Simulation summary

At the EAM (force field) level, hexagonal PdNi in P6̄m2 shows a volume of the conventional unit cell of 26.54 Å³ and a number of formula units Z of 1. At the PET-OMAD-S (machine-learned potential) level, trigonal CSi₅ in P3̄m1 shows a volume of the conventional unit cell (Z = 2) of 197.9 Å³. According to DFT (r2SCAN), MgGeO₃ ilmenite has a volume of the conventional unit cell (hexagonal axes, 30 atoms) of 291.0 Å³. According to revPBE+D3(BJ), anti-CdCl2-type Cs₂O has a volume of the conventional unit cell (hexagonal axes) of 305.3 Å³ and a number of formula units Z of 3.